First-principles data

| crystal | space group | theory | lowest optical vibration at Γ [cm⁻¹] |
|---|---|---|---|
| SrLaMgRuO6 | Pc | r2SCAN meta-GGA | 80 |